DFT results

| Crystal | Symmetry | Theory | Result |
|---|---|---|---|
| Ag2CdSnSSe3 | Cm | HSE06 | unit cell volume (Z = 2) 437.4 Å³ |
| ScBi2SbS6 | R3m | LDA | unit cell volume (hexagonal axes, Z = 3) 687.8 Å³ |